Simulation summary

Crystal; Space group; Functional; Result
Ag2 Cl5 Pd1; No. 2; r²SCAN; "ρ_calc 4.41 g/cm³; energy above the lowest-energy combination of other phases -3 meV atom⁻¹; cohesive energy per atom 2.68 eV atom⁻¹"
PbMg(CO3)2; R-3; r²SCAN; "ρ_calc 5.02 g/cm³; energy above the lowest-energy combination of other phases -2 meV atom⁻¹; cohesive energy per atom 5.53 eV atom⁻¹"
Rb2BaCl4; I4/mmm; r²SCAN+rVV10; "ρ_calc 2.58 g/cm³; energy above the lowest-energy combination of other phases 170 meV atom⁻¹; cohesive energy per atom 3.74 eV atom⁻¹"
Ge4 La3 Pt4; No. 71; r²SCAN; "ρ_calc 10.98 g/cm³; energy above the lowest-energy combination of other phases 143 meV atom⁻¹; cohesive energy per atom 5.54 eV atom⁻¹; Fermi-level density of states 0.42 per eV per atom"